When Cd vacancy in HgCd3S4 (P-43m) (in the growth that favours it most) is calculated with r2SCAN+rVV10 with HSE06 band edges (remark: further charges may be stable), the formation energy with the Fermi level at midgap is 2.08 eV.
When orthorhombic Co3La2 (Cmce) is calculated with PBEsol+DMFT at 600 K with a fixed double counting, the magnetic-ion share of the DMFT DOS at the gap edge where that share is smaller (0 if gapless or if a wide band sets the gap) is 0.00 % and the DMFT average long-lived local moment per Co atom is 0.62 μ_B.
When KPbScBr6 (P-31c) is calculated with r2SCAN+rVV10, the atomic volume is 35 A^3/atom.
We ran r2SCAN with HSE06 band edges on a-ZrO2 with an Ir3In overlayer (remark: a learned potential made the glass; doubtful) and found that its barrier height Φ_Bp is 3.639 eV.